Computed values

| Compound | Symmetry | System | Functional | Remark | Result |
|---|---|---|---|---|---|
| Ta₅Fe₄Ru | P4/mmm | - | r²SCAN | - | states at the Fermi level per eV per atom of its element (Ta 5d) 0.59; states at the Fermi level per eV per atom of its element (Fe 3d) 0.44; states at the Fermi level per eV per atom of its element (Ru 4d) 0.28 |
| ZrSe₃ | P2₁/m | Ti-for-Se substitution (TiSe) (site 3 of 3), 1 out of 24 | rVV10 | doubtful | substitution energy 2.22 eV |
| Ir4Bi4TeSe3 | R3 | - | HISS | - | elastic constant C13 83.16 GPa; elastic constant C33 233.0 GPa; elastic constant C44 96.64 GPa; Poisson's ratio (Hill average) 0.237; longitudinal speed of sound in a polycrystal 4.465 km/s; transverse speed of sound in a polycrystal 2.622 km/s |
| Sr₂BiMnS₅ | Cmc2₁ | - | r²SCAN | - | energy above hull 50 meV/atom; cohesive energy 4.08 eV/atom; density 4.50 g/cm³; formation energy with spin-orbit coupling -1.389 eV/atom |
| KRhH₂F₈ | P1̄ | - | r2SCAN+rVV10 shifted to the HSE06 gap | - | refractive index at 589 nm (at 48° from c) 1.63; refractive index at 589 nm (at 43° from c) 1.67; refractive index at 589 nm (at 32° from a) 1.81 |
| CaS3O10 | P21/c | Ca vacancy | HSE06 | further charges may be stable | transition level above valence band (0/-1) 1.21 eV; transition level below conduction band (0/-1) 6.07 eV; transition level above valence band (-1/-2) 1.60 eV; transition level below conduction band (-1/-2) 5.68 eV |
| NH₄RbBr₂ | I4₁/amd | - | r2SCAN shifted to the HSE06 gap | - | refractive index at 589 nm (across c) 1.63; refractive index at 589 nm (along c) 1.61 |
| TiRuGe | Ima2 | - | r²SCAN | - | formation energy -0.72 eV per atom |
| TiNbO₄ | Cmmm | - | GGA-PBEsol | - | bulk modulus 233 GPa |
| NbPt2Cu | I4/mmm | - | r²SCAN | - | absorption of a small sphere in water (400 to 700 nm) 7.5 μm²/μm³; absorption of a small sphere in water (700 to 1350 nm) 4.2 μm²/μm³ |
| KCdUCl₆ | P3̄1c | - | r2SCAN+U | - | field gradient Vzz (Cl) -5.40 ×10²¹ V/m²; field gradient's asymmetry (Cl) 0.91; quadrupole coupling size (Cl) 10.7 MHz; highest NQR line (Cl) 6.02 MHz |
| Cs₂Na₃LiAsP | Pm | - | HSE06 | without LO-TO splitting | highest zone-center phonon frequency 304 cm⁻¹ |